{"formula": "Rh3VS4", "sg": "P-43m", "xc": "r2SCAN meta-GGA", "heat capacity at 50 K and constant volume [J/(mol K)]": 47.2, "heat capacity at 100 K and constant volume [J/(mol K)]": 92.0, "heat capacity at 200 K and constant volume [J/(mol K)]": 152.0, "heat capacity at 298 K and constant volume [J/(mol K)]": 174.4, "heat capacity at 600 K and constant volume [J/(mol K)]": 192.8, "heat capacity at 1000 K and constant volume [J/(mol K)]": 196.8}